{"compound": "Zn4PF5", "space_group": "P2", "method": "PET-MAD, harmonic, on a structure that the potential relaxed and DFT didn't", "upper edge divided by lower edge of the lowest-frequency gap in the phonon spectrum computed with a machine-learning force field (1 without a gap)": 1, "zero-point energy from a machine-learned potential [meV per atom]": 44.4, "vibrational entropy at 298 K by a learned potential [J/(mol K)]": 270}
{"compound": "Gd2MgO4", "space_group": "P-3m1", "method": "PET-OMat, harmonic, on a structure that the potential relaxed and DFT didn't", "upper edge divided by lower edge of the lowest-frequency gap in the phonon spectrum computed with a machine-learning force field (1 without a gap)": 1, "zero-point energy from a machine-learned potential [meV per atom]": 55.1, "vibrational entropy at 298 K by a learned potential [J/(mol K)]": 164.5}
{"compound": "NaGaCr2O4", "space_group": "R3m", "method": "PET-OMat, harmonic, on a structure that the potential relaxed and DFT didn't", "upper edge divided by lower edge of the lowest-frequency gap in the phonon spectrum computed with a machine-learning force field (1 without a gap)": 1, "zero-point energy from a machine-learned potential [meV per atom]": 64.2, "vibrational entropy at 298 K by a learned potential [J/(mol K)]": 155.2}
{"compound": "BaCaPd2O5", "space_group": "P21", "method": "PET-MAD, harmonic, on a structure that the potential relaxed and DFT didn't", "upper edge divided by lower edge of the lowest-frequency gap in the phonon spectrum computed with a machine-learning force field (1 without a gap)": 1, "zero-point energy from a machine-learned potential [meV per atom]": 56.4, "vibrational entropy at 298 K by a learned potential [J/(mol K)]": 209.7}
{"compound": "Na2Pd5AuHg10", "space_group": "Immm", "system": "element: Na", "method": "a learned potential, harmonic, on a structure that the potential relaxed and DFT didn't", "upper edge divided by lower edge of the lowest-frequency gap in the phonon spectrum computed with a machine-learning force field (1 without a gap)": 1, "zero-point energy from a machine-learned potential [meV per atom]": 17.4, "vibrational entropy at 298 K by a learned potential [J/(mol K)]": 893, "MLIP-predicted mean sodium phonon frequency [cm-1]": 84, "single-axis rms vibrational amplitude of sodium at 298 K with a machine learning interatomic potential [Å]": 0.268}
{"compound": "Ca2FeOsO6", "space_group": "P21/c", "method": "a learned potential, harmonic, on a structure that the potential relaxed and DFT didn't", "upper edge divided by lower edge of the lowest-frequency gap in the phonon spectrum computed with a machine-learning force field (1 without a gap)": 1.1, "zero-point energy from a machine-learned potential [meV per atom]": 63.3, "vibrational entropy at 298 K by a learned potential [J/(mol K)]": 199}
{"compound": "Ni2HfO5", "space_group": "Pbam", "method": "PET-OMat, harmonic, on a structure that the potential relaxed and DFT didn't", "upper edge divided by lower edge of the lowest-frequency gap in the phonon spectrum computed with a machine-learning force field (1 without a gap)": 1.02, "zero-point energy from a machine-learned potential [meV per atom]": 70.6, "vibrational entropy at 298 K by a learned potential [J/(mol K)]": 139.2}
{"compound": "LaMg3N3", "space_group": "P6_3/mmc", "method": "PET-MAD, harmonic, on a structure that the potential relaxed and DFT didn't", "upper edge divided by lower edge of the lowest-frequency gap in the phonon spectrum computed with a machine-learning force field (1 without a gap)": 1.07, "zero-point energy from a machine-learned potential [meV per atom]": 59.4, "vibrational entropy at 298 K by a learned potential [J/(mol K)]": 142.8}
{"compound": "WB6", "space_group": "R-3c", "method": "PET-MAD, harmonic, on a structure that the potential relaxed and DFT didn't", "upper edge divided by lower edge of the lowest-frequency gap in the phonon spectrum computed with a machine-learning force field (1 without a gap)": 1.02, "zero-point energy from a machine-learned potential [meV per atom]": 106.9, "vibrational entropy at 298 K by a learned potential [J/(mol K)]": 76.3}